DFT results

Compound, Theory, Field gradient Vzz (La) [×10²¹ V/m²], Field gradient's asymmetry (La), Quadrupole coupling size (La) [MHz], Highest NQR line (La) [MHz]
orthorhombic lanthanum disulphide, r²SCAN, 6.66, 0.91, 33.2, 6.47